HgTe (space group P3₂21, no. 154) by DFT-LDA -> unit cell volume 171.0 Å³, number of atoms in the cell 6
Sc₅Ir₄Pd (space group P4/mmm, no. 123) by r²SCAN -> unit cell volume (Z = 1) 169.5 Å³
CuCdHfSnO₆ (space group R3, no. 146) by GGA-PBEsol -> unit cell volume (hexagonal axes) 361.3 Å³, number of atoms in the cell 30
Mg₂InRuO₆ (space group R3, no. 146) by r²SCAN -> cell volume V (hexagonal axes) 329.4 Å³, number of formula units Z 3
Hf₂MgB₆ (space group R3̄m, no. 166) by GGA-PBE -> unit-cell volume (hexagonal axes) 267.4 Å³, number of formula units Z 3, volume per atom 9.904 Å³
Tb₄HgS₂ (space group R3̄m, no. 166) by r²SCAN -> unit cell volume (hexagonal axes) 529.0 Å³, number of atoms in the cell 21
SnAs (space group C2/m, no. 12) by r2SCAN+rVV10 -> conventional cell volume 668.9 Å³, number of atoms in the cell 24
NaCl-type SrTe by revPBE -> cell volume V (8 atoms) 312.8 Å³, volume per atom 39.10 Å³
GaHTe (space group Cm, no. 8) by r2SCAN+rVV10 -> conventional cell volume (12 atoms) 307.2 Å³
Mo₂SiSe₆ (space group P2, no. 3) by r2SCAN+D4 -> unit cell volume 471.8 Å³, number of formula units Z 2
MoMn₂As₂ (space group Cm, no. 8) by r2SCAN+rVV10 -> unit cell volume (20 atoms) 324.6 Å³
KTaMoO₆ (space group P3, no. 143) by r²SCAN -> cell volume (Z = 1) 140.1 Å³